[self-consistent phonons (a learned potential corrected by r2SCAN, on DFT's structure as the potential relaxed it when warm)] monoclinic GeSi8 [No. 11], temperature: 300: SCPH lattice vibrational free energy at room temperature (r2SCAN-corrected machine-learned force field) = 30.8 meV atom⁻¹, SCPH vibrational entropy S_vib at room temperature (r2SCAN-corrected potential) = 182.7 J/(mol K), minimum T with no imaginary phonon modes (SCPH + r²SCAN-corrected MLIP) = 0.0 K, degree of anharmonicity σ at room temperature from SCPH with a machine-learned potential corrected to r2SCAN, neglecting zero-point vibrations = 0.14
[PET-OMAD-S (machine-learned potential)] tetragonal cadmium lead arsenide (CdPbAs2) [No. 115]: lowest ω_opt(Γ) (< 0 if imaginary) = 35.62 cm^-1, coefficient of linear expansion at room temperature averaged over the three principal axes = 6.515 ppm/K, Grüneisen constant γ at room temperature = 0.676, heat capacity Cp at room temperature = 96.64 J/(mol K), 298.15 K entropy = 176.08 J/(mol K)
[PBEsol+DMFT] Sc2TiMgN [P4/mmm]: linear specific heat coefficient γ = 9.080 mJ/(mol K²)
[r2SCAN meta-GGA] In4P2AsSb [I-4]: lowest ω_opt(Γ) (< 0 if imaginary) = 54.67 cm^-1, coefficient of linear expansion at room temperature averaged over the three principal axes = 5.008 ppm/K, Grüneisen constant γ at room temperature = 0.643, heat capacity Cp at room temperature = 187.12 J/(mol K), 298.15 K entropy = 290.32 J/(mol K)